Simulation summary

Compound  Symmetry  System  Theory  Work function [eV]
Cu2Pt3Pd(10-11)  P-3m1, #164  outermost layer 3 Pt, subsurface PdCu2  DFT (r2SCAN)  5.3
ε-Cu3Sb  Pmmn  (011) surface, ending in Sb over Cu  DFT (r2SCAN)  4.8
SnZrPd2(100)  Fm-3m, #225  outermost layer ZrSn, subsurface 2 Pd  DFT (r2SCAN)  3.6
Heusler Ru2MnSi  Fm-3m  (111) surface, ending in Ru over Mn  DFT (r2SCAN)  4.5
maslovite (PtBiTe)  -  (210) facet  RPBE  4.2
La4AsSe3(001)  I4/mmm, #139  outermost layer La2Se2, subsurface La2AsSe  r2SCAN+rVV10  2.4
MoCrRu4ZnAl  P4/mmm  (111) surface  DFT-PBEsol  4.5
La4Ge3(110)  I-43d, #220  outermost layer a half layer of La, subsurface LaGe  DFT (r2SCAN)  2.7